DFT results

## Ga$_{2}$EuSi$_{2}$O$_{8}$ in P-3
DFT (r2SCAN) results
remark: may be too low, without LO-TO splitting
maximum phonon wavenumber: 1186 cm-1

## double perovskite PtNiLa$_{2}$O$_{6}$
r2SCAN+U results
maximum phonon wavenumber: 650 cm-1
⟨ω$_{ph}$⟩: 310 cm-1
Debye temperature from the mean phonon frequency: 594 K
max. phononic bandgap width: 46 cm-1
energy of zero-point lattice vibrations: 57.6 meV atom⁻¹
c$_{v}$ at 298 K: 0.322 kJ/(kg K)

## LiNb3O8 in Cm
DFT (r2SCAN) results
maximum phonon wavenumber: 1011 cm-1
frequency of the highest longitudinal optical (LO) mode at the Γ point: 1011 cm-1
⟨ω$_{ph}$⟩: 372 cm-1
Debye temperature from the mean phonon frequency: 714 K
max. phononic bandgap width: 35 cm-1
energy of zero-point lattice vibrations: 69.2 meV atom⁻¹

## Co$_{2}$CdF$_{6}$ in P-31m
r2SCAN+U results
maximum phonon wavenumber: 488 cm-1
frequency of the highest longitudinal optical (LO) mode at the Γ point: 488 cm-1
⟨ω$_{ph}$⟩: 254 cm-1
Debye temperature from the mean phonon frequency: 487 K
max. phononic bandgap width: 0 cm-1
energy of zero-point lattice vibrations: 47.2 meV atom⁻¹